Computed values

compound & space group & functional & result \\
\hline
SrRh3Ga2 & P6/mmm & r2SCAN meta-GGA & volume of the unit cell 105.9 Å³; number of atoms in the cell 6 \\
Cu3ZnGa2Si5AsP12 & I-4 & r2SCAN meta-GGA & unit cell volume (48 atoms) 888.0 Å³ \\
SnHfSi2O8 & P2 & PET-OMAD-S (machine-learned potential) & unit cell volume 131.6 Å³; number of formula units Z 1 \\
CrP & F-43m & MACE-MPA-0 (machine-learned potential) & volume of the conventional unit cell (8 atoms) 152.8 Å³ \\